Calculated properties

AlCo6Fe5 (space group No. 71) / r2SCAN+SOC / magnetocrystalline anisotropy constant 0.17 MJ/m³ / magnetic anisotropy ΔE 0.013 meV per magnetic atom / magnetocrystalline anisotropy field μ₀H_A 0.20 T / magnetic hardness parameter 0.22 / theoretical (BH)_max 307 kJ/m³ / spin magnetisation 2.10 T
CeNpO6Tl2 (space group No. 225) / DFT-r2SCAN / average volume per atom 16.3 Å3/atom
Hf2PdCu3Al2 (space group P-4m2) / DFT-r2SCAN / Hf 5d projected DOS at the Fermi level (states/eV per Hf atom) 0.42 / Pd 4d projected DOS at the Fermi level (states/eV per Pd atom) 0.13 / Cu 3d projected DOS at the Fermi level (states/eV per Cu atom) 0.060 / Al 3p projected DOS at the Fermi level (states/eV per Al atom) 0.18
NiSiSr (space group No. 198) / DFT-r2SCAN / formation energy from the elements -0.55 eV/atom
Ga3La2Rh4Y (space group No. 115) / DFT-r2SCAN / formation energy from the elements -0.86 eV/atom
Ga6Ni4Y (space group No. 187) / DFT-r2SCAN / hyperbolic bandwidth 0.00 eV / mean imaginary dielectric constant ε₂ due to interband transitions at wavelengths of 800 to 2500 nm 43
Ba3SSe2 (space group No. 164) / DFT-r2SCAN / average electron effective mass 0.43 m_e
Cs2HfMo3O12 (space group No. 15) / DFT-r2SCAN / rigidity modulus 12.9 GPa / Young's modulus 32.9 GPa / Poisson ratio 0.28 / volumetric mass density 4.35 g/cc / modulus of hydrostatic compression 21.0 GPa / universal elastic anisotropy index 1.7